We ran r2SCAN on Sr2CuFeN2 (P42/mnm) and found that its volume of the unit cell is 211.0 Å³, its number of atoms in the cell is 12 and its volume per atom is 17.58 Å³.
When K2MgSiTe4 (I-4) is calculated with PET-MAD-S 1.6 (machine-learned potential), the volume of the conventional unit cell (16 atoms) is 590.5 Å³.
We ran PBEsol on CoPt (Pm-3m) and found that its unit cell volume is 26.12 Å³ and its number of formula units Z is 1.
We ran PET-OMAD-S (machine-learned potential) on InBP<sub>2</sub> (P-4m2) and found that its unit cell volume is 70.15 Å³ and its number of formula units Z is 1.
We ran r²SCAN+rVV10 on AlSbSiB<sub>3</sub>N<sub>3</sub>Te (P3) and found that its volume of the unit cell is 189.1 Å³ and its number of formula units Z is 1.
When InAl2As3 (P3m1) is calculated with r2SCAN, the unit cell volume (Z = 1) is 147.9 Å³ and the volume per atom is 24.65 Å³.
When ZrNi<sub>2</sub>Sb (P6<sub>3</sub>/mmc) is calculated with PET-OMat-S (machine-learned potential), the volume of the conventional unit cell is 128.7 Å³ and the number of formula units Z is 2.
When 4H-zinc sulfide (P6<sub>3</sub>mc) is calculated with LDA, the cell volume V (Z = 4) is 149.7 Å³.
When Nb<sub>4</sub>TiN<sub>5</sub> (I4/mmm) is calculated with MACE-MPA-0 (machine-learned potential), the volume of the conventional unit cell (20 atoms) is 213.9 Å³ and the volume per atom is 10.70 Å³.
When La6As3P2S (C2/m) is calculated with r²SCAN+rVV10, the unit cell volume (Z = 2) is 675.1 Å³.
We ran r2SCAN on Zr3Si21N32 (P-6) and found that its unit cell volume (Z = 1) is 607.0 Å³.
We ran MACE-MPA-0 (machine-learned potential) on Ag4SO (P-43m) and found that its cell volume V is 135.3 Å³ and its number of atoms in the cell is 6.
We ran HSE06 on CdPtSn<sub>2</sub>O<sub>6</sub> (Cmmm) and found that its unit cell volume (Z = 2) is 250.0 Å³.
We ran r2SCAN on barium dimolybdate (BaMo<sub>2</sub>O<sub>7</sub>) (P-1) and found that its conventional cell volume is 1230 Å³, its number of formula units Z is 8 and its volume per atom is 15.38 Å³.
We ran SevenNet-0 (machine-learned potential) on Hf<sub>3</sub>PTe<sub>3</sub> (P2<sub>1</sub>/m) and found that its unit cell volume is 347.4 Å³, its number of atoms in the cell is 14 and its volume per atom is 24.81 Å³.
We ran HSE06 on ScInS<sub>2</sub> (R3m) and found that its unit cell volume (hexagonal axes, 12 atoms) is 273.0 Å³.